Computed values

Y2Ge2O7 (P-1); r2SCAN shifted to the HSE06 gap; n(589 nm) at 31° from c 1.85; refractive index n at 25° from [100] (λ = 589 nm) 1.86; refractive index for 589 nm light polarised at an angle of 41° to the b-axis 1.87
La3Ru2 (R-3c); r2SCAN; reflection dip wavelength λ_dip 610 nm; reflectance at the dip 53 %
Zr3Mn2Ni4 (P-1), (10-4)-oriented surface; r2SCAN; surface energy γ 2.19 J/m²
YNi4B2 (P4_2/mnm); r2SCAN (remark: metallic, and in good metals electrons carry most of the heat); K/G 2.04; vl 6.69 km s⁻¹; transverse elastic wave velocity vt 3.64 km s⁻¹; Debye-averaged speed of sound 4.06 km s⁻¹; Debye temperature (ΘD) 545 K; κ_min 1.6 W/(m K)
C10H9CuN3O6PV (P-1); r2SCAN+rVV10 shifted to the HSE06 gap; long-wavelength limit of the optical refractive index n∞ 1.86; ε_inf 3.46; real part of the complex refractive index at 589 nm 1.92; double refraction at long wavelengths 0.353; birefringence value (Δn) at λ = 589 nm 0.398; constringence 20
Zr8CoPd6Au2Pb8 (P-42m), (100)-oriented surface; PBEsol; surface energy γ 1.38 J/m²
Mg2Sb (C2/m); r2SCAN; density of states at the Fermi energy 0.31 per eV per atom
ordered Mg0.6Zn0.2Cd0.2 (Imm2); PBEsol; lowest ω_opt(Γ) (< 0 if imaginary) 50.78 cm^-1
CdTe/Cd0.625Mg0.375Te on CdTe(001); HSE06 with spin–orbit coupling; CBM of Cd0.625Mg0.375Te relative to CdTe 0.337 eV; VBM of CdTe relative to Cd0.625Mg0.375Te 0.227 eV; calculated energy gap of CdTe 1.266 eV; calculated energy gap of Cd0.625Mg0.375Te 1.831 eV
Dy3InC (Pm-3m), electron carriers; r2SCAN with spin–orbit coupling (remark: The undoped crystal's own electrons and holes change the coefficient by 10 μV/K or more up to 10²⁰ per cm³ at 300 K, up to 10²⁰ at 600 K and up to 10²¹ at 900 K, and the second set's often at heavier doping and lower temperature too. Those values hang on the overlap, and on giving electrons and holes the same relaxation time. r2SCAN can close a real gap. In the DFT code and without spin-orbit coupling, HSE06 gives these bands no gap); thermoelectric power (TEP) at 300 K with doping of 1e+18 per cubic centimetre -45 uV/K; thermoelectric power (TEP) at 300 K with doping of 1e+19 per cubic centimetre -48 uV/K; thermoelectric power (TEP) at 300 K with doping of 1e+20 per cubic centimetre -64 uV/K; thermoelectric power (TEP) at 300 K with doping of 1e+21 per cubic centimetre -36 uV/K
gamma-LiBO2, temperature: 300; Boltzmann equation in r2SCAN; average lattice thermal conductivity at 300 K (r2SCAN) 35.3 W/(m K); lattice thermal conductivity along the least conductive direction at 300 K (BTE, r2SCAN) 34.03 W/(m K); mean phonon Γ/ω at 300 K (r2SCAN BTE) 0.80 %; wave-like tunneling fraction of the lattice thermal conductivity at 300 K from the Boltzmann transport equation with r2SCAN 1.00 %
BeO (P6_3/m); r2SCAN; % change in a per 1% change in cell volume 0.36; percent c-axis strain at 1% volumetric strain 0.27